Calculated properties

alpha-gallia by GGA-PBEsol -> volume of the conventional unit cell (hexagonal axes, Z = 6) 292.1 Å³, volume per atom 9.735 Å³
MoN4Zn3 [Pmn21] by r²SCAN -> volume of the conventional unit cell (16 atoms) 194.1 Å³
As4B3In [P-43m] by PET-MAD-S 1.6 (machine-learned potential) -> volume of the conventional unit cell (8 atoms) 136.8 Å³, volume per atom 17.10 Å³
Pd2Ti2VZr3 [C2] by SG4 -> volume of the conventional unit cell 277.7 Å³, number of atoms in the cell 16
Al8CoCuRh2 [Cmmm] by GGA-PBE -> volume of the conventional unit cell 393.2 Å³, number of formula units Z 2
Ca4F5H3 [P-43m] by MS2 -> volume of the conventional unit cell (12 atoms) 161.6 Å³
BiIn4O8Sb3 [R-3m] by SevenNet-0 (machine-learned potential) -> volume of the conventional unit cell (hexagonal axes) 805.9 Å³, number of atoms in the cell 48
F6InRh [R-3] by mBEEF -> volume of the conventional unit cell (hexagonal axes) 323.7 Å³, number of formula units Z 3
zincblende zinc monoselenide [F-43m] by GGA-PBE -> volume of the conventional unit cell 188.7 Å³, number of formula units Z 4
CaGe2Mn2 [Fmmm] by GGA-PBEsol -> volume of the conventional unit cell 333.9 Å³, number of atoms in the cell 20, volume per atom 16.69 Å³
InGaAl2Sb4 [P-4m2] by PET-OMat-S (machine-learned potential) -> volume of the conventional unit cell 253.3 Å³, number of atoms in the cell 8
In2SbTe [P4/mmm] by r2SCAN+rVV10 -> volume of the conventional unit cell (Z = 1) 114.0 Å³
Y2RePt3Si4 [P-4m2] by SevenNet-0 (machine-learned potential) -> volume of the conventional unit cell (Z = 1) 173.5 Å³, volume per atom 17.35 Å³
double perovskite Ba2O6SbSc by r²SCAN -> volume of the conventional unit cell (Z = 4) 555.6 Å³
LiH2AsO4 [P42cm] by r2SCAN+rVV10 -> volume of the conventional unit cell (Z = 2) 168.5 Å³, volume per atom 10.53 Å³
Al2NiPt [Fm-3m] by SevenNet-0 (machine-learned potential) -> volume of the conventional unit cell (16 atoms) 214.4 Å³
bcc molybdenum by r2SCAN+rVV10 -> volume of the conventional unit cell (2 atoms) 31.03 Å³
RuSc6Se2 [P-62m] by GGA-PBEsol -> volume of the conventional unit cell (Z = 1) 174.1 Å³
Ag2GeSrTe4 [I222] by r²SCAN -> volume of the conventional unit cell 504.8 Å³, number of formula units Z 2
AgGaTe3Zn [P1] by GGA-PBEsol -> volume of the conventional unit cell (6 atoms) 175.3 Å³, volume per atom 29.22 Å³
AsGeY2 [Cmcm] by GGA-PBEsol -> volume of the conventional unit cell 369.0 Å³, number of formula units Z 4
NiV2O6 (nickel(II) metavanadate) [C2/m] by r2SCAN+U+rVV10 -> volume of the conventional unit cell 192.1 Å³, number of formula units Z 2
V2O5 [P21] by r²SCAN -> volume of the conventional unit cell (Z = 2) 145.7 Å³
RbCaF3 (rubidium calcium trifluoride) [Pm-3m] by B3LYP -> volume of the conventional unit cell 91.55 Å³, number of atoms in the cell 5
AgAsCa [P63/mmc] by r²SCAN -> volume of the conventional unit cell (Z = 2) 134.0 Å³, volume per atom 22.34 Å³
Cu3AsSe4 [I-42m] by r²SCAN -> volume of the conventional unit cell 342.2 Å³, number of atoms in the cell 16
FePd (iron palladium) [Pm-3m] by GGA-PBEsol (remark: not the ground state) -> volume of the conventional unit cell 27.14 Å³, number of formula units Z 1, volume per atom 13.57 Å³
GaLi [P63/mmc] by r²SCAN -> volume of the conventional unit cell 122.8 Å³, number of formula units Z 4
Pt4Si3Ge5 [P-43m] by HSE -> volume of the conventional unit cell 206.3 Å³, number of atoms in the cell 12
Hf3Pd3BiSb2 [P-62m] by r²SCAN -> volume of the conventional unit cell 180.1 Å³, number of formula units Z 1
FePt4Rh [Amm2] by HSE (remark: doubtful) -> volume of the conventional unit cell 176.9 Å³, number of formula units Z 2
LiNbO3-type zinc metatitanate by PET-OMAD-S (machine-learned potential) -> volume of the conventional unit cell (hexagonal axes) 305.6 Å³, number of atoms in the cell 30